First-principles data

Task: estimate the r2SCAN meta-GGA result for monoclinic ordered Ga0.125Al0.875N (Cm).
Answer: specific heat c at T = 300 K 0.665 J/g·K

Q: What does r2SCAN meta-GGA give for Mg3V2O8 (Cmce)?
A: The specific heat c at T = 300 K is 0.775 J/g·K.

Task: estimate the r2SCAN meta-GGA result for rhombohedral LiNbO3 (R3c).
Answer: specific heat c at T = 300 K 0.653 J/g·K

Q: What does r2SCAN meta-GGA give for monoclinic CuAlSeS (Cc)?
A: The specific heat c at T = 300 K is 0.447 J/g·K.

Task: estimate the r2SCAN meta-GGA result for monoclinic LaPO4.
Answer: specific heat c at T = 300 K 0.439 J/g·K

Q: What does r2SCAN meta-GGA give for rhombohedral Ba3Lu4O9 (R3)?
A: The specific heat c at T = 300 K is 0.276 J/g·K.

Q: What does r2SCAN+U give for SrCo6O11 (P63/mmc)?
A: The specific heat c at T = 300 K is 0.519 J/g·K.

Task: estimate the r2SCAN+rVV10 result for rhombohedral ordered GeTe0.25Se0.75 (R3m).
Answer: specific heat c at T = 300 K 0.298 J/g·K

Task: estimate the r2SCAN meta-GGA result for alpha-rhombohedral B.
Answer: specific heat c at T = 300 K 1.02 J/g·K

Task: estimate the r2SCAN meta-GGA result for orthorhombic BaCuTe2O7 (Ama2).
Answer: specific heat c at T = 300 K 0.380 J/g·K